First-principles data

DFT-PBEsol predicts that antiperovskite Y3AlC (remark: doubtful: the k-mesh, or the interpolation on it, may be too coarse) has a mean coefficient of linear thermal expansion at T = 300 K of 7.128 ppm/K and a Grüneisen γ(300 K) of 1.081.